Computed values

NbMo5 (Cmmm) was studied in WC, where its mean density of states in a window of roughly ±0.2 eV centred on E_F equals 0.545 states/eV per atom.
Within r2SCAN-L, famatinite Cu3SbS4 (I-42m) is found to have a mean density of states in a window of roughly ±0.2 eV centred on E_F of 0.188 states/eV per atom.
Within AM05, Mg2ZrRh4Ge (P4/mmm) is found to have a mean density of states in a window of roughly ±0.2 eV centred on E_F of 0.276 states/eV per atom.
Within WC, rhombohedral W2CoCuAl4 (R-3m) is found to have a mean density of states in a window of roughly ±0.2 eV centred on E_F of 0.699 states/eV per atom.
monoclinic Sr4PtPd (C2/m) was studied in hybrid DFT (HSE06), where its mean density of states in a window of roughly ±0.2 eV centred on E_F equals 0.289 states/eV per atom.
orthorhombic Nb5Mo (Cmmm) (-2.4% uniaxial strain along [010]) was studied in TM, where its mean density of states in a window of roughly ±0.2 eV centred on E_F equals 1.242 states/eV per atom.
WMo (Fd-3m) was studied in r2SCAN+SOC, where its mean density of states in a window of roughly ±0.2 eV centred on E_F equals 0.471 states/eV per atom.
Li6Si (R-3m) was studied in DFT (LDA), where its mean density of states in a window of roughly ±0.2 eV centred on E_F equals 0.279 states/eV per atom.